According to r²SCAN, neutral magnesium on the lanthanum site in Sn$_{9}$La$_{2}$Mg in P4/mmm (24-atom cell) has a mean density of states in a window of roughly ±0.4 eV centred on E$_{F}$ of 0.450 states/eV per atom.
At the r²SCAN level, Ba$_{3}$BO$_{3}$As in P6$_{3}$/mmc shows a Ba 5p electron count per atom (filled states) of 5.9, an occupied Ba 5p band center relative to the valence band maximum of -12.98 eV, a B 2p electron count per atom (filled states) of 1.0, an occupied B 2p band center relative to the valence band maximum of -5.77 eV, an As 4s electron count per atom (filled states) of 1.8 and an occupied As 4s band center relative to the valence band maximum of -8.63 eV.
At the r2SCAN+rVV10 level, cubic SrTiO3 in Pm-3m shows a ΔE$_{f}$ of -3.5 eV per atom. In the lab, it shows a formation enthalpy of -398.9 kcal/mol, or -3.46 eV/atom.
At the r²SCAN level, SnEuSbO$_{6}$ in P312 shows an avg. on-site spring constant k of Eu of 165 N/m, an avg. on-site spring constant k of Sn of 437 N/m, an avg. on-site spring constant k of Sb of 579 N/m and an avg. on-site spring constant k of O of 212 N/m.
According to PBEsol+DMFT, FeCo2B in Pnma (+2.4% biaxial strain in the (010) plane) has a largest screened d-shell local moment in the paramagnetic phase of 2.098 Bohr magnetons and a highest instantaneous on-site magnetic moment of the d electrons of 2.501 Bohr magnetons.
According to r2SCAN+rVV10, SnInO$_{2}$F in P4mm (remark: without LO-TO splitting) has a highest phonon wavenumber at q = 0 (without LO–TO splitting) of 607 1/cm.
At the HSE06 level, ordered Ni$_{2}$Ga$_{0.5}$Al$_{0.5}$Sn in Pmmm shows a min. optical phonon freq. at Γ (imag. as negative) of 43.63 1/cm.
At the r²SCAN level, Au$_{2}$Cs$_{3}$I in Immm (-2% uniaxial strain along [001]) shows a min. optical phonon freq. at Γ (imag. as negative) of 24.76 1/cm.
According to r2SCAN+rVV10, C16H12ClFO2S in P-1 has a first-neighbor distance r(C–H) of 1.08 Å, a first-neighbor distance r(C–F) of 1.35 Å, a first-neighbor distance r(C–O) of 1.37 Å, a shortest C–C bond length of 1.38 Å, a first-neighbor distance r(O–S) of 1.49 Å and a first-neighbor distance r(C–Cl) of 1.74 Å.
According to r²SCAN, FeLaBN in P4/nmm has a first-neighbor distance r(B–N) of 1.45 Å, a first-neighbor distance r(Fe–B) of 2.26 Å and a first-neighbor distance r(La–N) of 2.59 Å.
At the r2SCAN+rVV10 shifted to the HSE06 gap level, PdAg$_{2}$SrCl$_{6}$ in P1 shows a n$_{∞}$ of 2.07, a high-frequency relative permittivity of 4.28, a n at 589 nm of 2.24, a long-wavelength birefringence of 0.331, a birefringence value (Δn) at λ = 589 nm of 0.533 and an optical absorption edge at 1 μm⁻¹ (direct transitions only) of 2.54 eV.
At the r²SCAN level, Pd$_{2}$RuTa in P4/mmm shows an Im ε$_{inter}$ at ħω = 3 eV of 26 and an Im ε$_{inter}$ at ħω = 5 eV of 10.